formula; space group; system; theory; remark; calculated bandgap [eV]
PSe2S3F; P1; -; DFT (LDA); doubtful: it relaxed to a cell whose proportions differ from the given one's by over 8%; 0.84
LuNixCr1−xO3 (x = 0.75); P2_1/c; randomly mixed alloy; DFT-HSE06; -; 1.06
InAu5; Cmmm; -; DFT-r2SCAN; -; 0.00
TlNb2C; R-3m; -; DFT-r2SCAN; -; 0.00